| compound | space group | functional | modulus of elasticity in shear [GPa] | elastic modulus (E) [GPa] |
|---|---|---|---|---|
| orthorhombic MgZnNbO2F3 | Pmn2_1, No. 31 | r2SCAN meta-GGA | 68 | 173 |